MgNi4Si6 (I-42m) | r2SCAN meta-GGA | energy above the convex hull 154 meV/atom | atomisation energy per atom 4.64 eV per atom | DOS at EF 0.32 per eV per atom | Sommerfeld constant without mass enhancement 8.2 mJ/(mol K²) | volumetric mass density 4.75 g/cc
Zr2N2Te (P6_3/mmc) | r2SCAN meta-GGA | energy above the convex hull 0.0 meV/atom | atomisation energy per atom 6.30 eV per atom | DOS at EF 0.09 per eV per atom | Sommerfeld constant without mass enhancement 1.10 mJ/(mol K²) | volumetric mass density 6.70 g/cc | SOC-corrected formation energy -1.650 eV per atom
FeRh4ZnIn2 (P4/mmm) | r2SCAN meta-GGA | energy above the convex hull 16 meV/atom | atomisation energy per atom 4.53 eV per atom | DOS at EF 0.18 per eV per atom | Sommerfeld constant without mass enhancement 3.36 mJ/(mol K²) | volumetric mass density 10.62 g/cc
LaMg3In2 (C2/m) | r2SCAN meta-GGA | energy above the convex hull 27 meV/atom | atomisation energy per atom 2.67 eV per atom | DOS at EF 0.38 per eV per atom | Sommerfeld constant without mass enhancement 5.40 mJ/(mol K²) | volumetric mass density 4.77 g/cc
LaCr6S8 (R-3) | r2SCAN meta-GGA | energy above the convex hull 37 meV/atom | atomisation energy per atom 4.39 eV per atom | DOS at EF 0.19 per eV per atom | Sommerfeld constant without mass enhancement 6.6 mJ/(mol K²) | volumetric mass density 4.22 g/cc
Ba2Rh3IrSn4 (P-4m2) | r2SCAN meta-GGA | energy above the convex hull 23 meV/atom | atomisation energy per atom 4.65 eV per atom | DOS at EF 0.60 per eV per atom | Sommerfeld constant without mass enhancement 14.1 mJ/(mol K²) | volumetric mass density 8.91 g/cc | SOC-corrected formation energy -0.593 eV per atom
Cu5ZnGa2 (P4/mmm) | r2SCAN meta-GGA | energy above the convex hull 32 meV/atom | atomisation energy per atom 3.42 eV per atom | DOS at EF 0.23 per eV per atom | Sommerfeld constant without mass enhancement 4.32 mJ/(mol K²) | volumetric mass density 8.71 g/cc
Ag6TcF12 (R-3) | r2SCAN meta-GGA | energy above the convex hull 0.0 meV/atom | atomisation energy per atom 3.37 eV per atom | DOS at EF 0.40 per eV per atom | Sommerfeld constant without mass enhancement 17.7 mJ/(mol K²) | volumetric mass density 5.66 g/cc
Ag3Sc3AlSe8 (R-3m) | r2SCAN meta-GGA | energy above the convex hull 86 meV/atom | atomisation energy per atom 4.09 eV per atom | DOS at EF 0.28 per eV per atom | Sommerfeld constant without mass enhancement 10.1 mJ/(mol K²) | volumetric mass density 5.46 g/cc
La5CdSi2 (I4/mcm) | r2SCAN meta-GGA | energy above the convex hull 14 meV/atom | atomisation energy per atom 4.29 eV per atom | DOS at EF 0.88 per eV per atom | Sommerfeld constant without mass enhancement 16.56 mJ/(mol K²) | volumetric mass density 5.87 g/cc
Hf3PtCu2 (P-3m1) | r2SCAN meta-GGA | energy above the convex hull 87 meV/atom | atomisation energy per atom 5.86 eV per atom | DOS at EF 0.84 per eV per atom | Sommerfeld constant without mass enhancement 11.82 mJ/(mol K²) | volumetric mass density 13.7 g/cc | SOC-corrected formation energy -0.447 eV per atom
Ta2Nb3Al (Cmmm) | r2SCAN meta-GGA | energy above the convex hull 73 meV/atom | atomisation energy per atom 6.57 eV per atom | DOS at EF 1.01 per eV per atom | Sommerfeld constant without mass enhancement 14.34 mJ/(mol K²) | volumetric mass density 10.46 g/cc | SOC-corrected formation energy -0.108 eV per atom